Computed values

At the PBEsol level, NbRu2Al (P4/mmm) shows a lowest optical phonon at the zone centre (negative if imaginary) of 159.1 cm⁻¹, a mean linear thermal expansion coefficient at 300 K of 6.593 10⁻⁶/K, a thermal expansion coefficient across the c axis at 300 K of 6.422 10⁻⁶/K, a thermal expansion coefficient along the c axis at 300 K of 6.936 10⁻⁶/K, a mean Grüneisen parameter at 300 K of 1.796 and a heat capacity at constant pressure at 300 K of 92.60 J/(mol K).